Calculated properties

DFT (r2SCAN) run on ye'elimite (Ca₄Al₆O₁₆S) (I-43m) finished: band gap pressure coefficient = 53.7 meV/GPa, calculated change in band gap per unit volumetric strain = -5.04 eV, calculated volume deformation potential of the minimum direct band gap = -4.55 eV, inverse volume compressibility = 93.9 GPa
DFT (r2SCAN) run on RhNi₃ (Pm-3m) finished: mass per unit volume = 10.03 g/cm^3, average distance from each atom to its closest neighbor = 2.537 Å, length of lattice vector a = 3.588 Å, average distance from the Ni site to its 12 nearest neighbors = 2.537 Å
r2SCAN with HSE06 band edges run on Ga₁₂SrO₁₉ (P6₃/mmc), gallium vacancy (V_Ga), 2a position with (x, y, z) = (0, 0, 0) (remark: further charges may be stable; By its imaginary polar vibration the perfect crystal would distort at 0 K, and these numbers are for the undistorted form) finished: free-to-bound emission linewidth at 300 K (electron capture in charge state -2) = 0.65 eV
DFT (r2SCAN) run on Re₂PuSiC (Cmcm) finished: N_6d(E_F) of Pu in states/(eV·Pu atom) = 0.37, N_5f(E_F) of Pu in states/(eV·Pu atom) = 1.12, N_5d(E_F) of Re in states/(eV·Re atom) = 0.62, N_3p(E_F) of Si in states/(eV·Si atom) = 0.14, N_2p(E_F) of C in states/(eV·C atom) = 0.11